Calculated properties

PbNa3K2 (R-3m); DFT-r2SCAN; permittivity at 633 nm (ε1) -7.0; permittivity at 633 nm (ε2) 9.3
MgLiGe (Pmmn); DFT-r2SCAN; permittivity at 633 nm (ε1) 11; permittivity at 633 nm (ε2) 3.5
Th2U2N7 (Fd-3m); DFT-r2SCAN; permittivity at 633 nm (ε1) 10; permittivity at 633 nm (ε2) 1.6
Hf3PdZn2 (P4mm); DFT-r2SCAN; permittivity at 633 nm (ε1) 5.1; permittivity at 633 nm (ε2) 24
ZnW4V5 (P4/mmm); DFT-r2SCAN; permittivity at 633 nm (ε1) -2.8; permittivity at 633 nm (ε2) 24
CuPt7Pd2Sb2 (Cmmm); DFT-r2SCAN; permittivity at 633 nm (ε1) -6.5; permittivity at 633 nm (ε2) 27
Sc3InS (Pm-3m); DFT-r2SCAN; permittivity at 633 nm (ε1) -0.53; permittivity at 633 nm (ε2) 26
Pd5LaCaSi2 (P4/mmm); DFT-r2SCAN; permittivity at 633 nm (ε1) -3.6; permittivity at 633 nm (ε2) 19
ZnCuNiLa (R3m); DFT-r2SCAN; permittivity at 633 nm (ε1) -6.4; permittivity at 633 nm (ε2) 17
Ga4ScY (F-43m); DFT-r2SCAN; permittivity at 633 nm (ε1) 6.0; permittivity at 633 nm (ε2) 30
Pt4Rh5 (I4/mmm); DFT-r2SCAN; permittivity at 633 nm (ε1) -30; permittivity at 633 nm (ε2) 29
BiCuBa (P-6m2); r2SCAN+rVV10; permittivity at 633 nm (ε1) -0.16; permittivity at 633 nm (ε2) 24
ZnPtRh (Cm); DFT-r2SCAN; permittivity at 633 nm (ε1) -14; permittivity at 633 nm (ε2) 22
Zn2Cu9La3 (Immm); DFT-r2SCAN; permittivity at 633 nm (ε1) -9.4; permittivity at 633 nm (ε2) 17
CuPt6Y (P4/mmm); DFT-r2SCAN; permittivity at 633 nm (ε1) -2.9; permittivity at 633 nm (ε2) 22
Pt5Ca2Si2 (P4/mmm); DFT-r2SCAN; permittivity at 633 nm (ε1) -7.8; permittivity at 633 nm (ε2) 29